crystal; space group; theory; remark; result
orthorhombic Ag₄Ni; #69; PBEsol; -; volume of the unit cell (20 atoms) 306.9 Å³
zinc-blende BeO; -; MACE-MPA-0 (machine-learned potential); -; "conventional cell volume 56.24 Å³; number of atoms in the cell 8; volume per atom 7.030 Å³"
monoclinic V₃WO₄(PO₄)₄; #3; r²SCAN+rVV10; -; conventional cell volume (Z = 1) 307.7 Å³
B27 TiSi; -; PBEsol; -; "unit cell volume 116.0 Å³; number of formula units Z 4; volume per atom 14.50 Å³"
TiPd2Hg; Fm-3m; PET-OMAD-S (machine-learned potential); -; "unit-cell volume 255.5 Å³; number of atoms in the cell 16"
tetragonal Pd₄NiAuIn₆; #139; SevenNet-0 (machine-learned potential); -; "unit cell volume 436.2 Å³; number of atoms in the cell 24; volume per atom 18.17 Å³"
orthorhombic W₃Co₃Pt₂; #25; PBEsol; -; unit cell volume (8 atoms) 110.7 Å³
monoclinic ordered Sr₀.₂Ca₀.₈S; #12; r2SCAN; -; "cell volume V (20 atoms) 479.8 Å³; volume per atom 23.99 Å³"
TaNb11; Immm; r2SCAN; -; "conventional cell volume 432.7 Å³; number of formula units Z 2"
tetragonal Pd₂Ge; #139; PET-MAD-S 1.6 (machine-learned potential); doubtful: it relaxed to a cell whose proportions differ from the given one's by over 8%; unit-cell volume (6 atoms) 97.31 Å³
trigonal Cs₃RbK₂Bi₂; #156; r2SCAN; -; "conventional cell volume 421.1 Å³; number of atoms in the cell 8; volume per atom 52.64 Å³"
hexagonal VMoCo₆; #187; r2SCAN; -; "unit cell volume 88.24 Å³; number of formula units Z 1"
rhombohedral BaPdZn₂; #166; OFR2; -; volume of the unit cell (hexagonal axes, 12 atoms) 281.8 Å³
rhombohedral NaAgF₂; #166; PET-MAD-S 1.6+D3(BJ) (machine-learned potential); -; "unit-cell volume (hexagonal axes, 12 atoms) 176.8 Å³; volume per atom 14.74 Å³"
tetragonal HgAl₂SnSe₂S₄; #81; r²SCAN+rVV10; -; "cell volume V (20 atoms) 490.2 Å³; volume per atom 24.51 Å³"
orthorhombic C₈H₄BrNO₃; #33; r²SCAN+rVV10; -; "unit cell volume 750.0 Å³; number of atoms in the cell 68; volume per atom 11.03 Å³"
rhombohedral CoO(OH); #160; r2SCAN; -; unit cell volume (hexagonal axes, Z = 3) 92.16 Å³
CsCl-type TlBr; #221; MACE-MPA-0 (a learned potential that was trained on PBE), at its own relaxed structure and not DFT's; -; "volume of the conventional unit cell 68.00 Å³; number of atoms in the cell 2; volume per atom 34.00 Å³"
triclinic Al₃In₃PAs₅; #1; PET-OMAD-S+D3(BJ) (machine-learned potential); -; volume of the conventional unit cell (12 atoms) 289.9 Å³
tetragonal BaSiN₂; #122; r²SCAN+rVV10; -; "unit-cell volume (16 atoms) 229.0 Å³; volume per atom 14.31 Å³"
trigonal Na₃TaNb₂O₉; #164; PBE; -; "conventional cell volume 188.6 Å³; number of formula units Z 1"
ZrNbCN; P3m1; PBEsol; -; unit-cell volume (Z = 1) 45.62 Å³
LaZnSb; P63/mmc; r2SCAN; -; "volume of the conventional unit cell 312.2 Å³; number of atoms in the cell 12"
cubic Sr₂ZnGa; #225; r2SCAN; -; unit cell volume (Z = 4) 467.7 Å³